Crystal; Space group; Method; Calculated band gap [eV]
IrSi3Tc; #60; hybrid DFT (HSE06); 1.44